| Compound | Space group | Case | Functional | Remark | Result | experiment |
|---|---|---|---|---|---|---|
| Co-Ni-Pd compound Co<sub>5</sub>Ni<sub>6</sub>Pd | #65 | - | r²SCAN | - | bare plasma frequency ω<sub>pl</sub> 6.00 eV; root-mean-square Fermi velocity 4.64 ×10⁵ m/s; figure of merit ρ<sub>0λ</sub> 9.29 ×10⁻¹⁶ Ω m²; ω<sub>p</sub>,min 5.89 eV; highest plasma frequency ω<sub>p</sub> in any direction 6.11 eV; resistivity scaling figure of merit ρλ for the best axis 9.07 ×10⁻¹⁶ Ω m² | - |
| Li<sub>3</sub>H<sub>3</sub>I<sub>2</sub>ClBr<sub>3</sub> | #8 | - | PBEsol+D3 | doubtful: it includes the strain energy of another functional's geometry | formation enthalpy -1.0 eV per atom | - |
| Hf-Ni compound HfNi<sub>5</sub> | #65 | - | r²SCAN | - | average volume per atom 12 Å^3/atom | - |
| Mg-Zr-Zn compound Mg<sub>2</sub>ZrZn<sub>9</sub> | #166 | - | r²SCAN | - | unscreened free-electron (Drude) plasma energy 3.59 eV; minimum unscreened plasma energy over polarizations 3.02 eV; lowest-energy plasmon 13.20 eV; solar absorptivity of the opaque material 37 %; VLT (10 nm film) 14 %; width of the photon-energy range with hyperbolic dispersion 0.00 eV | - |
| Ti-Ta-Co compound Ti<sub>2</sub>TaCo | #40 | on the lattice of Ti2TaIr | HSE06 | - | electronic density of states near the Fermi level (within about 0.2 eV) 0.576 states/eV per atom | - |
| Na-Li-Ac-Bi compound NaLi<sub>2</sub>AcBi<sub>2</sub> | #164 | - | mBEEF | - | calculated E<sub>g</sub> 0.4 eV | - |
| Ba<sub>3</sub>Si<sub>6</sub>O<sub>12</sub>N<sub>2</sub> | #147 | - | r²SCAN | - | largest ω<sub>LO</sub> among the polar modes 1129 cm-1 | - |
| Sr3FeRhO7 | I4mm | (103) surface, ending in O over Sr | r²SCAN | - | electron work function 3.7 eV | - |
| non-crystalline Si–Ti–La–Sr–O (17.7 at.% Si, 8.8 at.% Ti, 5.7 at.% La, 3.2 at.% Sr and 64.7 at.% O) | - | - | r²SCAN+rVV10 | a learned potential made the glass | dens. 3.66 g/cm^3 | - |
| non-crystalline GeAsSe (atomic ratio Ge:As:Se = 18:28:54) | - | - | r²SCAN | a learned potential made the glass | static dielectric constant ε<sub>0</sub> 10.313 | - |
| strontium calcium gold phosphide (SrCaAu<sub>2</sub>P<sub>2</sub>) | #164 | - | r²SCAN | - | Pugh's ductility index (B/G) 1.82; compressional wave velocity 4.19 km/s; transverse sound velocity 2.36 km/s; average sound velocity 2.62 km/s; θ<sub>D</sub> 279 K; minimum lattice thermal conductivity 0.63 W m-1 K-1 | - |
| silver tin chloride (Ag<sub>2</sub>SnCl<sub>4</sub>) | #141 | - | r²SCAN+rVV10 | - | ⟨V<sub>Bader</sub>⟩(Ag) 19.7 Å^3; ⟨V<sub>Bader</sub>⟩(Sn) 21.2 Å^3; ⟨V<sub>Bader</sub>⟩(Cl) 26.5 Å^3 | - |
| HfTiZn3 | Cmcm | - | r²SCAN | - | bare plasma frequency ω<sub>pl</sub> 3.46 eV; root-mean-square Fermi velocity 3.43 ×10⁵ m/s; figure of merit ρ<sub>0λ</sub> 15.1 ×10⁻¹⁶ Ω m²; ω<sub>p</sub>,min 2.15 eV; highest plasma frequency ω<sub>p</sub> in any direction 4.44 eV; resistivity scaling figure of merit ρλ for the best axis 9.75 ×10⁻¹⁶ Ω m² | - |
| scandium indium niobium oxide (ScInNb<sub>2</sub>O<sub>8</sub>) | #3 | - | PBEsol | - | polycrystalline transverse sound velocity 3.406 km/s; Debye temperature derived from elastic moduli 499.7 K | - |
| TiCuAu2 | Pmmn | - | r²SCAN | - | N(E<sub>F</sub>) 0.59 per eV per atom | - |
| TiZrCN | R3m | - | PBEsol | - | formation enthalpy -1.4 eV per atom | - |
| Y-Ga compound YGa<sub>2</sub> | #141 | - | r²SCAN | - | shear modulus 56 GPa; elastic modulus 138 GPa | - |
| LiZnCl3 | Cmc21 | - | vdW-DF-C09 | - | harmonic mean of the directional hole effective masses 1.341 m_0 | - |
| Hf<sub>2</sub>ZrGeO<sub>8</sub> | #121 | - | r²SCAN | without LO-TO splitting | ω<sub>max</sub>(Γ) 768 cm-1 | - |
| TaMoPd2 | Cmmm | - | PBEsol | - | average volume per atom 15 Å^3/atom | - |
| MgB<sub>12</sub>H<sub>12</sub> | #9 | - | r²SCAN+rVV10 | - | calculated E<sub>g</sub> 5.3 eV | - |
| La-Ni-Sn compound LaNi<sub>4</sub>Sn | #65 | - | r²SCAN | - | 11 component of the elastic stiffness tensor in Voigt notation 191 GPa; 12 component of the elastic stiffness tensor in Voigt notation 93.2 GPa; 13 component of the elastic stiffness tensor in Voigt notation 101 GPa; 22 component of the elastic stiffness tensor in Voigt notation 204 GPa; 23 component of the elastic stiffness tensor in Voigt notation 91.8 GPa; 33 component of the elastic stiffness tensor in Voigt notation 225 GPa | - |
| wurtzite-derived BeSiN<sub>2</sub> | - | interstitial Si (Si<sub>i</sub>), in the growth that favours it most | r²SCAN with HSE06 band edges | further charges may be stable | E<sub>form</sub> at the VBM (q = -2) 22.65 eV | - |
| luzonite Ga<sub>0.75</sub>Al<sub>0.25</sub>As | #215 | - | HSE06 | - | calculated E<sub>g</sub> 1.6 eV | Ga0.75Al0.25As (alloy, F-43m): band gap = 1.81 eV (film, 300 K, direct, reflectivity) |